First-principles data

At the HSE06 hybrid DFT level, cubic O24Pb8SnTi7 [Pm-3m] shows a volume of the unit cell of 490.0 Å³ and a number of atoms in the cell of 40. According to DFT (PBEsol), InAlBN3 [P3m1] has a unit cell volume (Z = 1) of 62.82 Å³ and a volume per atom of 10.47 Å³. According to revTPSS, tetragonal Co2Fe3Pd [P4/mmm] has a volume of the unit cell (Z = 1) of 71.04 Å³. At the SCAN level, monoclinic Ba2PbSrTe4 [P2/m] shows a unit cell volume of 319.2 Å³, a number of atoms in the cell of 8 and a volume per atom of 39.90 Å³. According to PET-OMat-S (machine-learned potential), tetragonal CoRuSc4 [I422] has a unit cell volume (12 atoms) of 232.8 Å³ and a volume per atom of 19.40 Å³. At the r2SCAN meta-GGA level, NiAgAu2 [P4/mmm] shows a cell volume V (Z = 1) of 62.72 Å³ and a volume per atom of 15.68 Å³. According to vdW-DF-C09, rhombohedral RhRu2 [R32] has a unit cell volume (hexagonal axes) of 242.6 Å³, a number of atoms in the cell of 18 and a volume per atom of 13.48 Å³. At the HSE06+D3 level, triclinic Cl2HfS2 [P-1] shows a unit cell volume of 238.7 Å³, a number of formula units Z of 2 and a volume per atom of 23.87 Å³.